Computed values

PET-MAD-S 1.6 (machine-learned potential) gives ZrAgAl2 in P4/mmm (remark: without LO-TO splitting) a highest phonon wavenumber at q = 0 (without LO–TO splitting) of 308 cm^-1. r2SCAN+U predicts that cobalt pyrophosphate in P21/c (T/K = 300) has a κL of 1.7 W/mK, a phonon thermal conductivity of the isotopically pure crystal of 1.7 W/mK, a polycrystalline lattice thermal conductivity (100 nm grain size) of 1.5 W/mK, a lattice thermal diffusivity of 0.66 mm²/s and a volumetric heat capacity at constant volume of 2.55 MJ/(m³ K). r²SCAN gives Mg2MnTi2S6 in C2/m a volume of 18 Å3/atom. r2SCAN+rVV10 gives BiSn4Se7 in Cm a principal EFG component Vzz at the Bi site of -8.37 ×10²¹ V/m², a Bi quadrupolar asymmetry parameter ηQ of 0.08, a magnitude of the Bi quadrupole coupling constant of 85.4 MHz and a highest Bi NQR frequency of 14.2 MHz.